When electrons in La2GaN3 in C2/c is calculated with r2SCAN + SOC, the maximum PF/τ at 300 K is 9.7 ×10¹⁰ W/(m K² s), the maximum PF/τ at 600 K is 26 ×10¹⁰ W/(m K² s) and the maximum PF/τ at 900 K is 40 ×10¹⁰ W/(m K² s).

When holes in Cu2BeSnSe4 in I-4 is calculated with r2SCAN + SOC (remark: The undoped crystal's own electrons and holes change the coefficient by 10 μV/K or more up to 10¹⁸ per cm³ at 600 K and up to 10¹⁹ at 900 K, and the second set's often at heavier doping and lower temperature too. Those values, of which some even have their sign reversed, hang on the gap, and on giving electrons and holes the same relaxation time. r2SCAN usually makes a gap too narrow. HSE06 gives these bands a gap of 1.12 eV), the (S²σ/τ)_max at T = 300 K subject to abs(S) ≥ 100 μV/K is 15 ×10¹⁰ W/(m K² s).

When electron carriers in RhTeCl in C2/m is calculated with r2SCAN + SOC (remark: The undoped crystal's own electrons and holes change the coefficient by 10 μV/K or more up to 10¹⁹ per cm³ at 900 K, and the second set's often at heavier doping and lower temperature too. Those values hang on the gap, and on giving electrons and holes the same relaxation time. r2SCAN usually makes a gap too narrow. HSE06 gives these bands a gap of 1.63 eV), the (S²σ/τ)_max at T = 300 K subject to abs(S) ≥ 100 μV/K is 27 ×10¹⁰ W/(m K² s).

When holes in BaYCuTe3 in Cmcm is calculated with HSE06 + SOC, the maximum PF/τ at 300 K is 3.9 ×10¹⁰ W/(m K² s), the maximum PF/τ at 600 K is 12 ×10¹⁰ W/(m K² s) and the maximum PF/τ at 900 K is 21 ×10¹⁰ W/(m K² s).

When holes in TmBi2O4Br in P4/mmm is calculated with r2SCAN + SOC, the maximum PF/τ at 300 K is 14 ×10¹⁰ W/(m K² s), the maximum PF/τ at 600 K is 39 ×10¹⁰ W/(m K² s) and the maximum PF/τ at 900 K is 58 ×10¹⁰ W/(m K² s).

We ran HSE06 + SOC on p-type conduction in beta-copper monoiodide in P6_3mc and found that its maximum PF/τ at 300 K is 5.8 ×10¹⁰ W/(m K² s), its maximum PF/τ at 600 K is 17 ×10¹⁰ W/(m K² s) and its maximum PF/τ at 900 K is 30 ×10¹⁰ W/(m K² s).

We ran HSE06 + SOC on p-type conduction in ZnWN2 in P6_3mc and found that its maximum PF/τ at 300 K is 2.8 ×10¹⁰ W/(m K² s), its maximum PF/τ at 600 K is 8.4 ×10¹⁰ W/(m K² s) and its maximum PF/τ at 900 K is 16 ×10¹⁰ W/(m K² s).

When p-type conduction in BiInS3 in P2_1/m is calculated with HSE06 + SOC, the maximum PF/τ at 300 K is 23 ×10¹⁰ W/(m K² s), the maximum PF/τ at 600 K is 43 ×10¹⁰ W/(m K² s) and the maximum PF/τ at 900 K is 59 ×10¹⁰ W/(m K² s).

When p-type conduction in hexagonal tungsten monocarbide is calculated with r2SCAN + SOC (remark: The undoped crystal's own electrons and holes change the coefficient by 10 μV/K or more up to 10²¹ per cm³ at 300 K, up to 10²¹ at 600 K and up to 10²¹ at 900 K, and the second set's often at heavier doping and lower temperature too. Those values hang on the overlap, and on giving electrons and holes the same relaxation time. r2SCAN can close a real gap. HSE06 gives these bands no gap), the maximum PF/τ at 300 K is 3.0 ×10¹⁰ W/(m K² s), the maximum PF/τ at 600 K is 11 ×10¹⁰ W/(m K² s) and the maximum PF/τ at 900 K is 23 ×10¹⁰ W/(m K² s).

When holes in SrAl2SiO3N2 in P212121 is calculated with r2SCAN + SOC (remark: The holes are so heavy that they may hop rather than move in bands, which the calculation assumes), the maximum PF/τ at 300 K is 6.6 ×10¹⁰ W/(m K² s), the maximum PF/τ at 600 K is 8.9 ×10¹⁰ W/(m K² s) and the maximum PF/τ at 900 K is 9.2 ×10¹⁰ W/(m K² s).

When electrons in InSbO4 in P21/c is calculated with r2SCAN + SOC, the maximum PF/τ at 300 K is 2.0 ×10¹⁰ W/(m K² s), the maximum PF/τ at 600 K is 5.6 ×10¹⁰ W/(m K² s) and the maximum PF/τ at 900 K is 10 ×10¹⁰ W/(m K² s).

When electron carriers in distorted antiperovskite Ca3AsN is calculated with HSE06 + SOC, the maximum PF/τ at 300 K is 5.8 ×10¹⁰ W/(m K² s), the maximum PF/τ at 600 K is 16 ×10¹⁰ W/(m K² s) and the maximum PF/τ at 900 K is 27 ×10¹⁰ W/(m K² s).

When p-type conduction in K2PdP2 in Cmcm is calculated with r2SCAN + SOC (remark: The undoped crystal's own electrons and holes change the coefficient by 10 μV/K or more up to 10¹⁸ per cm³ at 900 K, and the second set's often at heavier doping and lower temperature too. Those values hang on the gap, and on giving electrons and holes the same relaxation time. r2SCAN usually makes a gap too narrow. HSE06 gives these bands a gap of 1.77 eV), the maximum PF/τ at 300 K is 28 ×10¹⁰ W/(m K² s), the maximum PF/τ at 600 K is 41 ×10¹⁰ W/(m K² s) and the maximum PF/τ at 900 K is 50 ×10¹⁰ W/(m K² s).

We ran r2SCAN + SOC on electron carriers in cesium titanium(IV) chloride in Fm-3m and found that its maximum PF/τ at 300 K is 12 ×10¹⁰ W/(m K² s), its maximum PF/τ at 600 K is 13 ×10¹⁰ W/(m K² s) and its maximum PF/τ at 900 K is 11 ×10¹⁰ W/(m K² s).

We ran r2SCAN + SOC on electron carriers in 6H-cadmium diiodide in P-3m1 and found that its maximum PF/τ at 300 K is 8.9 ×10¹⁰ W/(m K² s), its maximum PF/τ at 600 K is 23 ×10¹⁰ W/(m K² s) and its maximum PF/τ at 900 K is 40 ×10¹⁰ W/(m K² s).

We ran r2SCAN + SOC on electron carriers in cubic germanium(II) telluride (remark: The undoped crystal's own electrons and holes change the coefficient by 10 μV/K or more up to 10¹⁹ per cm³ at 300 K, up to 10²⁰ at 600 K and up to 10²⁰ at 900 K, and the second set's often at heavier doping and lower temperature too. Those values, of which some even have their sign reversed, hang on the gap, and on giving electrons and holes the same relaxation time. r2SCAN can close a real gap. HSE06 gives these bands a gap of 0.29 eV) and found that its (S²σ/τ)_max at T = 300 K subject to abs(S) ≥ 100 μV/K is 41 ×10¹⁰ W/(m K² s).

When electron carriers in LaScTeO6 in P-31c is calculated with r2SCAN + SOC, the maximum PF/τ at 300 K is 12 ×10¹⁰ W/(m K² s), the maximum PF/τ at 600 K is 21 ×10¹⁰ W/(m K² s) and the maximum PF/τ at 900 K is 23 ×10¹⁰ W/(m K² s).

When holes in BaCa2PdO5 in Immm is calculated with r2SCAN + SOC (remark: The undoped crystal's own electrons and holes change the coefficient by 10 μV/K or more up to 10²⁰ per cm³ at 300 K, up to 10²¹ at 600 K and up to 10²¹ at 900 K, and the second set's often at heavier doping and lower temperature too. Those values, of which some even have their sign reversed, hang on the overlap, and on giving electrons and holes the same relaxation time. r2SCAN can close a real gap. HSE06 gives these bands a gap of 1.29 eV), the maximum PF/τ at 300 K is 6.6 ×10¹⁰ W/(m K² s) and the maximum PF/τ at 600 K is 7.1 ×10¹⁰ W/(m K² s).

We ran HSE06 + SOC on p-type conduction in Ag2GeTe2S in Cmc2_1 and found that its maximum PF/τ at 300 K is 6.6 ×10¹⁰ W/(m K² s), its maximum PF/τ at 600 K is 20 ×10¹⁰ W/(m K² s) and its maximum PF/τ at 900 K is 32 ×10¹⁰ W/(m K² s).

We ran r2SCAN + SOC on p-type conduction in CuAlSeS in Cc and found that its (S²σ/τ)_max at T = 300 K subject to abs(S) ≥ 100 μV/K is 6.3 ×10¹⁰ W/(m K² s).

We ran HSE06 + SOC on p-type conduction in aluminium antimonate in Cmmm and found that its maximum PF/τ at 300 K is 4.7 ×10¹⁰ W/(m K² s), its maximum PF/τ at 600 K is 13 ×10¹⁰ W/(m K² s) and its maximum PF/τ at 900 K is 23 ×10¹⁰ W/(m K² s).

When electron carriers in titanium diantimonide in I4/mcm is calculated with r2SCAN + SOC (remark: The undoped crystal's own electrons and holes change the coefficient by 10 μV/K or more up to 10²¹ per cm³ at 300 K, up to 10²¹ at 600 K and up to 10²¹ at 900 K, and the second set's often at heavier doping and lower temperature too. Those values hang on the overlap, and on giving electrons and holes the same relaxation time. HSE06 gives these bands no gap), the maximum PF/τ at 300 K is 6.5 ×10¹⁰ W/(m K² s), the maximum PF/τ at 600 K is 20 ×10¹⁰ W/(m K² s) and the maximum PF/τ at 900 K is 23 ×10¹⁰ W/(m K² s).

We ran r2SCAN + SOC on p-type conduction in MgSn2O3 in Pnma and found that its maximum PF/τ at 600 K is 14 ×10¹⁰ W/(m K² s) and its maximum PF/τ at 900 K is 22 ×10¹⁰ W/(m K² s).

When electron carriers in CaAgAsO4 in Cmcm is calculated with HSE06 + SOC, the maximum PF/τ at 300 K is 2.6 ×10¹⁰ W/(m K² s), the maximum PF/τ at 600 K is 7.3 ×10¹⁰ W/(m K² s) and the maximum PF/τ at 900 K is 13 ×10¹⁰ W/(m K² s).

We ran r2SCAN + SOC on electrons in CuRhO2 in P63/mmc (remark: The undoped crystal's own electrons and holes change the coefficient by 10 μV/K or more up to 10¹⁸ per cm³ at 900 K, and the second set's often at heavier doping and lower temperature too. Those values hang on the gap, and on giving electrons and holes the same relaxation time. r2SCAN usually makes a gap too narrow. HSE06 gives these bands a gap of 2.25 eV) and found that its maximum PF/τ at 300 K is 20 ×10¹⁰ W/(m K² s), its maximum PF/τ at 600 K is 58 ×10¹⁰ W/(m K² s) and its maximum PF/τ at 900 K is 98 ×10¹⁰ W/(m K² s).

When electron carriers in HgPdP2O7 in C2/c is calculated with r2SCAN + SOC, the maximum PF/τ at 300 K is 10 ×10¹⁰ W/(m K² s), the maximum PF/τ at 600 K is 17 ×10¹⁰ W/(m K² s) and the maximum PF/τ at 900 K is 18 ×10¹⁰ W/(m K² s).

We ran r2SCAN + SOC on electron carriers in barium dioxide in C2/c and found that its (S²σ/τ)_max at T = 600 K subject to abs(S) ≥ 100 μV/K is 31 ×10¹⁰ W/(m K² s).

When p-type conduction in galena (lead monosulfide) is calculated with HSE06 + SOC, the maximum PF/τ at 300 K is 7.5 ×10¹⁰ W/(m K² s), the maximum PF/τ at 600 K is 38 ×10¹⁰ W/(m K² s) and the maximum PF/τ at 900 K is 86 ×10¹⁰ W/(m K² s).

When electrons in Zn2Ni3O8 in C2/m is calculated with r2SCAN+U + SOC (remark: The undoped crystal's own electrons and holes change the coefficient by 10 μV/K or more up to 10¹⁹ per cm³ at 900 K, and the second set's often at heavier doping and lower temperature too. Those values hang on the gap, and on giving electrons and holes the same relaxation time. HSE06 gives these bands a gap of 2.32 eV), the maximum PF/τ at 300 K is 25 ×10¹⁰ W/(m K² s), the maximum PF/τ at 600 K is 46 ×10¹⁰ W/(m K² s) and the maximum PF/τ at 900 K is 52 ×10¹⁰ W/(m K² s).

When p-type conduction in high-temperature barium metagermanate is calculated with HSE06 + SOC (remark: The holes are so heavy that they may hop rather than move in bands, which the calculation assumes), the maximum PF/τ at 300 K is 15 ×10¹⁰ W/(m K² s) and the maximum PF/τ at 900 K is 15 ×10¹⁰ W/(m K² s).

We ran HSE06 + SOC on electrons in CsLiSO4 in Pnma and found that its maximum PF/τ at 300 K is 3.0 ×10¹⁰ W/(m K² s), its maximum PF/τ at 600 K is 8.1 ×10¹⁰ W/(m K² s) and its maximum PF/τ at 900 K is 15 ×10¹⁰ W/(m K² s).

We ran HSE06 + SOC on holes in Zn3N2 in Ia-3 and found that its maximum PF/τ at 300 K is 20 ×10¹⁰ W/(m K² s), its maximum PF/τ at 600 K is 50 ×10¹⁰ W/(m K² s) and its maximum PF/τ at 900 K is 76 ×10¹⁰ W/(m K² s).